Compound	Symmetry	Functional	Result
AuSb2GaSe5	P3m1	optB88-vdW	cell volume V 225.8 Å³; number of atoms in the cell 9; volume per atom 25.08 Å³
PdAu8	I4/mmm, No. 139	SG4	volume of the unit cell 299.0 Å³; number of formula units Z 2
Sn3GeO8	Immm, No. 71	PET-OMat-S (machine-learned potential)	cell volume 285.9 Å³; number of formula units Z 2; volume per atom 11.91 Å³
Na3AsSe4	I-43m	r2SCAN	unit-cell volume 398.5 Å³; number of formula units Z 2
Cu2RhTiO6	P1, No. 1	r2SCAN	unit-cell volume 103.6 Å³; number of formula units Z 1; volume per atom 10.36 Å³
ZrSnN2	R3m, No. 160	r2SCAN+rVV10	unit-cell volume (hexagonal axes, 12 atoms) 189.7 Å³; volume per atom 15.81 Å³
YAlCO	P63mc	TPSSh	volume of the unit cell (8 atoms) 106.9 Å³
ordered MgTe0.5S0.5	P-4m2, No. 115	PBEsol	unit-cell volume 109.9 Å³; number of atoms in the cell 4